Simulation summary

Task: estimate the r²SCAN result for CaRh2O4 in Pnma.
Answer: electron–LO-phonon coupling constant αe 0.833, polaron binding energy for electrons 46 meV, polaronic electron mass 1.2 mₑ, hole Fröhlich parameter αh 2.41 and average LO phonon energy 54 meV

Q: What does r²SCAN give for the (0001) facet of Co3Ni in P63/mmc, #194?
A: The specific surface energy is 2.35 J m-2.

Q: What does r2SCAN+rVV10 give for zero-dimensional perovskite Cs4PbBr6 in R-3c, #167?
A: The average phonon frequency of the Cs atoms is 54 cm⁻¹, the average phonon frequency of the Pb atoms is 67 cm⁻¹ and the average phonon frequency of the Br atoms is 77 cm⁻¹.

Q: What does r²SCAN give for W2Ga5 in P4/mbm, #127?
A: The shear modulus of elasticity is 75.5 GPa, the tensile modulus is 195 GPa, the Poisson ratio is 0.29, the density ρ is 10.7 g/cm3, the bulk modulus B is 156 GPa and the universal anisotropy is 0.91.